Simulation summary

According to r²SCAN+rVV10, CaLaAsTe (R3m) has a unit cell volume (hexagonal axes) of 369.5 Å³, a number of formula units Z of 3 and a volume per atom of 30.79 Å³.
At the r²SCAN+rVV10 level, trigonal SnHo2I2 (P-3m1) shows a unit cell volume (Z = 1) of 173.2 Å³.
At the PBE level, cubic Si(CN2)2 (silicon dicarbodiimide) (Pn-3m) shows a conventional cell volume of 299.0 Å³ and a number of atoms in the cell of 14.
At the PBEsol level, tetragonal MnCuCs2Cl6 (I4/mmm) shows a unit cell volume of 506.1 Å³ and a number of atoms in the cell of 20.
According to r²SCAN+rVV10, triclinic Au5MoP4 (P-1) has a unit cell volume (Z = 2) of 334.2 Å³ and a volume per atom of 16.71 Å³.
According to PBEsol, monoclinic SiO2 (silicon(IV) oxide) (C2/c) has a cell volume (Z = 8) of 362.6 Å³.
At the PBEsol level, tetragonal Au2SrAs2 (P4/nmm) shows a conventional cell volume (Z = 2) of 216.4 Å³.
According to CHGNet 0.3.0+D3(BJ) (machine-learned potential), rhombohedral SiP (silicon monophosphide) (R3m) (remark: doubtful: it relaxed to a cell whose proportions differ from the given one's by over 8%) has a unit cell volume (hexagonal axes) of 237.4 Å³, a number of atoms in the cell of 12 and a volume per atom of 19.78 Å³.
At the r²SCAN+rVV10 level, cubic PtSiS (P2_13) shows a conventional cell volume (12 atoms) of 194.3 Å³.
At the HISS level, AgCuAl2S4 (I-42m) shows a unit-cell volume of 316.5 Å³, a number of atoms in the cell of 16 and a volume per atom of 19.78 Å³.
At the r2SCAN level, tetragonal Sn2In2Pt15Hf (P4/mmm) shows a conventional cell volume of 324.0 Å³ and a number of atoms in the cell of 20.
At the r²SCAN+U+rVV10 level, monoclinic PdMnO4 (P2_1/c) shows a volume of the unit cell of 117.0 Å³ and a number of atoms in the cell of 12.
According to LDA, cubic TiSiO4 (titanium orthosilicate) (F-43m) has a cell volume (Z = 4) of 482.2 Å³.
According to LDA, Ag7Sn (Fmmm) has a unit cell volume (32 atoms) of 534.9 Å³.
According to r2SCAN, orthorhombic GaLaOSe2 (Pca2_1) has a cell volume V (Z = 4) of 440.9 Å³.
According to PBEsol, monoclinic LiAu (lithium auride) (P2/m) has a unit cell volume (6 atoms) of 90.14 Å³.
At the LDA level, hexagonal Co3Si (P6_3/mmc) shows a unit-cell volume (8 atoms) of 78.91 Å³.
According to HSE06, Ca2PdO4 (Cmmm) has a cell volume V (Z = 2) of 199.8 Å³ and a volume per atom of 14.27 Å³.
According to r2SCAN, Li5Ni3N3 (P-62m) has a cell volume V of 125.1 Å³, a number of formula units Z of 1 and a volume per atom of 11.37 Å³.
According to vdW-DF, monoclinic Sr3WO6 (tristrontium tungstate) (C2/m) has a cell volume (20 atoms) of 312.0 Å³ and a volume per atom of 15.60 Å³.
According to r2SCAN, cubic CsAlO2 (caesium aluminate) (Fd-3m) has a unit cell volume (32 atoms) of 536.3 Å³.
At the PBEsol level, orthorhombic ZnCl2 (zinc(II) chloride) (Pnnm) shows a unit cell volume (6 atoms) of 121.8 Å³.
According to r2SCAN, hexagonal ZnAgRhY3Mg3 (P-6) has a conventional cell volume of 201.0 Å³ and a number of formula units Z of 1.
According to EAM (force field), W2TaAl (P42/mmc) has a volume of the unit cell (Z = 2) of 138.4 Å³.